Calculated properties

compound & space group & system & theory & Sommerfeld parameter γ [mJ/(mol K²)] & measured \\
\hline
Ba$_2$Nb$_3$O$_8$ & C2/m, No. 12 & fixed Ba$_2$Ir$_3$O$_8$ cell & PBEsol+DMFT & 18.04 & - \\
ordered ZrTa$_{0.5}$Nb$_{0.5}$Ge & Immm, No. 71 & ε$_{biax}$ = -3% in the (001) plane & PBEsol+DMFT & 3.021 & - \\
Ru$_5$Ga & Cmmm, No. 65 & fixed Fe$_5$Ga cell & PBEsol+DMFT & 14.046 & - \\
WC-type vanadium nitride (VN) & P-6m2, No. 187 & - & PBEsol+DMFT & 0.514 & VN (B1, Fm-3m): Sommerfeld coefficient 8.6 mJ/(mol K²) (low-temperature specific heat) \\
ordered Zr$_{0.5}$Ti$_{0.5}$Se$_2$ & P2/m, No. 10 & ε_[010] = -3%, uniaxial & PBEsol+DMFT & 0.741 & - \\
V3Al & P4/mmm & - & PBEsol+DMFT & 11.400 & - \\
VGeP & P4/nmm & on the lattice of TaGeP & PBEsol+DMFT & 3.960 & - \\
WMo2O8 & P-3m1 & - & PBEsol+DMFT & 7.73 & - \\